## Ca$_2$MnO$_3$ in Immm
r2SCAN+U results
energy above the ground-state hull: 21 meV atom⁻¹
crystallographic density D$_x$: 3.96 g/cm3

## GeSiSe3 in C2/m
r2SCAN+rVV10 shifted to the HSE06 gap results
calculated absorption onset relative to the band gap: 0.89 eV
optical absorption edge at 10 μm⁻¹ (direct transitions only): 3.13 eV
direct absorption coefficient at 589 nm: 0.33 per μm
limiting efficiency of a 0.5-micrometre-thick solar cell based on the direct absorption spectrum: 10.8 %